rock-salt gallium(III) nitride by LDA -> unit cell volume (8 atoms) 74.47 Å³, volume per atom 9.308 Å³
CoSc₂P (P2₁/m) by r2SCAN -> unit cell volume 131.6 Å³, number of formula units Z 2
Zn₂CdTe₃ (P6₃mc) by r2SCAN -> unit cell volume 368.8 Å³, number of formula units Z 2
cubic BaTiO3 (Pm-3m) by r2SCAN+D3(BJ)-ATM -> unit cell volume 63.29 Å³, number of formula units Z 1, volume per atom 12.66 Å³
NbMnP₂ (P3̄m1) by PBEsol -> unit cell volume 55.48 Å³, number of formula units Z 1
Au2ZnSnTe4 (I-4) by LDA -> unit cell volume (Z = 2) 480.7 Å³
GaZn₅Ca₆ (Cmmm) by r2SCAN -> unit cell volume (24 atoms) 584.9 Å³, volume per atom 24.37 Å³
NiAs-type PtSb (P6₃/mmc) by TM -> unit cell volume 81.51 Å³, number of formula units Z 2
ordered Ba₀.₅Sr₀.₅AuSF (P4mm) by PBEsol -> unit cell volume (8 atoms) 153.8 Å³, volume per atom 19.22 Å³
Pb₅Sn₃ (P4̄3m) by revTPSS -> unit cell volume 314.1 Å³, number of formula units Z 1
β-ZnPd (P4/mmm) by PBEsol -> unit cell volume 27.48 Å³, number of formula units Z 1
Zn₂SrAsSb (P3m1) by PBEsol -> unit cell volume 120.8 Å³, number of atoms in the cell 5, volume per atom 24.15 Å³
diplatinum silicide (Fm3̄m) by PET-OMAD-S (machine-learned potential) -> unit cell volume (Z = 4) 182.8 Å³
Zn₂Hg₂MgSe₅ (I4̄m2) by r2SCAN -> unit cell volume 520.0 Å³, number of formula units Z 2
Al₃Ga₂P₄As (R3m) by MACE-MPA-0 (machine-learned potential) -> unit cell volume (hexagonal axes) 637.5 Å³, number of formula units Z 3, volume per atom 21.25 Å³
ordered MgCuAs₀.₅P₀.₅ (Imma) by rMS-RPBEl -> unit cell volume (24 atoms) 381.7 Å³